DFT results

Q: What does r2SCAN+U give for CoF4Rb [P-1]?
A: The stiffness coefficient c24 is -4.4 GPa, the stiffness coefficient c25 is 0.5 GPa, the stiffness coefficient c26 is -4.8 GPa, the stiffness coefficient c34 is -2.0 GPa, the stiffness coefficient c35 is 4.4 GPa and the stiffness coefficient c36 is -3.9 GPa.

Task: estimate the r2SCAN+rVV10 result for C8HCsN4O2 [P-1].
Answer: stiffness coefficient c24 -1.6 GPa, stiffness coefficient c25 -0.2 GPa, stiffness coefficient c26 -2.6 GPa, stiffness coefficient c34 5.8 GPa, stiffness coefficient c35 2.7 GPa and stiffness coefficient c36 -1.8 GPa

Q: What does r²SCAN give for GeNiP [Pmn2_1]?
A: The stiffness coefficient c44 is 124 GPa, the stiffness coefficient c55 is 55.8 GPa and the stiffness coefficient c66 is 131 GPa.

Q: What does r²SCAN give for AuO4Sb [C2/c]?
A: The stiffness coefficient c46 is 10.2 GPa.

Q: What does r²SCAN give for Ag2Au3Mg2 [C2/m]?
A: The stiffness coefficient c11 is 151 GPa, the stiffness coefficient c12 is 92.1 GPa, the stiffness coefficient c13 is 74.2 GPa, the stiffness coefficient c22 is 122 GPa, the stiffness coefficient c23 is 82.7 GPa and the stiffness coefficient c33 is 149 GPa.

Task: estimate the r²SCAN result for MnPF [P-1].
Answer: stiffness coefficient c24 -8.0 GPa, stiffness coefficient c25 -3.3 GPa, stiffness coefficient c26 0.0 GPa, stiffness coefficient c34 4.3 GPa, stiffness coefficient c35 -6.8 GPa and stiffness coefficient c36 -8.4 GPa

Q: What does r²SCAN give for MgAlTiS4 [Imma]?
A: The stiffness coefficient c11 is 140 GPa, the stiffness coefficient c12 is 38.3 GPa, the stiffness coefficient c13 is 69.2 GPa, the stiffness coefficient c22 is 138 GPa, the stiffness coefficient c23 is 72.5 GPa and the stiffness coefficient c33 is 116 GPa.

Q: What does r2SCAN+rVV10 give for Au2N2Sr5 [C2/m]?
A: The stiffness coefficient c46 is 0.6 GPa.